| formula | symmetry | system | method | hole mobility calculated with full matrix elements [cm² V⁻¹ s⁻¹] |
|---|---|---|---|---|
| monoclinic As4S5 (tetraarsenic pentasulfide) | No. 11 | - | full matrix elements in PBEsol, on HSE06's bands | 6 |
| chalcopyrite-type CuPN2 | - | carriers: holes | full matrix elements in PBEsol, on HSE06's bands | 13 |